Simulation summary

r²SCAN+rVV10 run on CsGa₃Te₄ [Cmmm, orthorhombic] finished: total spin moment = 0.00 μB/formula unit
SCAN0 run on MgVBr₄ [P2/m, monoclinic] (remark: other calculations of this phase find no net moment) finished: total magnetic moment per formula unit = 3.0 Bohr magnetons
r²SCAN run on Ca₂IrZnO₆ [R3, rhombohedral] (remark: another spin order may be lower) finished: magnetic moment per formula unit = 3.0 μB
r²SCAN run on Y₂W₃O₁₂ [P2₁3, cubic] finished: net moment = 0.00 μB/formula unit
revPBE run on NiTiCl₆ [R3, rhombohedral] (remark: another spin order may be lower) finished: total moment μ_tot = 2.0 μB per formula unit
r²SCAN run on Ti2MoN3 [R-3m] finished: total moment μ_tot = 0.00 μB per formula unit
PBEsol run on SrRh₂GeAs [I4mm, tetragonal] finished: total magnetic moment = 0.00 μB/formula unit
HSE06 run on Rb₂VF₄ [I4/mmm, tetragonal] finished: net moment per formula unit = 0.00 μB